r²SCAN run on Ga12Ni6Sr (space group R-3m) finished: average partial charge on strontium by Bader partitioning = 1.39 e, average partial charge on nickel by Bader partitioning = -0.51 e, average partial charge on gallium by Bader partitioning = 0.14 e
r²SCAN run on Zr2NiN (space group Cmcm) finished: average partial charge on zirconium by Bader partitioning = 1.66 e, average partial charge on nickel by Bader partitioning = -1.35 e, average partial charge on nitrogen by Bader partitioning = -1.97 e
r²SCAN+U run on CaMo2O10P2 (space group C2/c) finished: average partial charge on calcium by Bader partitioning = 1.71 e, average partial charge on molybdenum by Bader partitioning = 2.38 e, average partial charge on phosphorus by Bader partitioning = 3.88 e, average partial charge on oxygen by Bader partitioning = -1.42 e
r²SCAN run on La2YB10O19 (space group C2) finished: average partial charge on lanthanum by Bader partitioning = 2.19 e, average partial charge on yttrium by Bader partitioning = 2.05 e, average partial charge on boron by Bader partitioning = 2.43 e, average partial charge on oxygen by Bader partitioning = -1.62 e
r²SCAN run on Ge3Mg5 (space group I4/mcm) finished: average partial charge on magnesium by Bader partitioning = 1.51 e, average partial charge on germanium by Bader partitioning = -2.51 e
r²SCAN run on MnNpPb2S5 (space group Cmc2_1) finished: average partial charge on lead by Bader partitioning = 1.12 e, average partial charge on manganese by Bader partitioning = 1.21 e, average partial charge on neptunium by Bader partitioning = 2.03 e, average partial charge on sulfur by Bader partitioning = -1.10 e
r²SCAN run on CoIrSb6 (space group C2/m) finished: average partial charge on cobalt by Bader partitioning = -0.21 e, average partial charge on iridium by Bader partitioning = -0.88 e, average partial charge on antimony by Bader partitioning = 0.18 e
r²SCAN+rVV10 run on Fr2NbI2Br4 (space group I4/mmm) finished: average partial charge on francium by Bader partitioning = 0.85 e, average partial charge on niobium by Bader partitioning = 1.88 e, average partial charge on iodine by Bader partitioning = -0.56 e, average partial charge on bromine by Bader partitioning = -0.62 e